| Crystal | Symmetry | experiment | Theory | Result |
|---|---|---|---|---|
| NaBaPtH3 | P63/mmc | - | DFT (r2SCAN) | mass density 6.05 g/cm³; energy relative to competing phases 30 meV/atom; cohesive energy (E_coh) 3.18 eV/atom |
| C5H6S2Cl2 | P21/m, monoclinic | - | r2SCAN+D4 | mass density 1.75 g/cm³; energy relative to competing phases 109 meV/atom |
| CCeRu3 | Pm-3m, cubic | - | DFT (r2SCAN) | mass density 10.53 g/cm³; energy relative to competing phases -31 meV/atom; cohesive energy (E_coh) 6.35 eV/atom; Fermi-level density of states 0.38 per eV per atom |
| Ag3O3Tl | Pbcm, orthorhombic | - | DFT (r2SCAN) | mass density 8.54 g/cm³; energy relative to competing phases 23 meV/atom; cohesive energy (E_coh) 3.10 eV/atom; Fermi-level density of states 0.13 per eV per atom |
| Au4CsTh | P6/mmm, hexagonal | - | DFT (r2SCAN) | mass density 11.13 g/cm³; energy relative to competing phases 44 meV/atom; cohesive energy (E_coh) 3.93 eV/atom; Fermi-level density of states 0.42 per eV per atom |
| (CH4N2)(C2N2S4) | P1 | - | r2SCAN+D4 | mass density 1.60 g/cm³; energy relative to competing phases 286 meV/atom |
| Ba2TiO4 | Cmcm | Ba2TiO4 (P21/c): density 5.3 g/cm³ (pycnometric) | DFT (r2SCAN) | mass density 5.96 g/cm³; energy relative to competing phases 15 meV/atom; cohesive energy (E_coh) 6.15 eV/atom |
| AsIMg2 | P3m1, trigonal | - | r2SCAN+rVV10 | mass density 3.94 g/cm³; energy relative to competing phases 46 meV/atom; cohesive energy (E_coh) 2.94 eV/atom |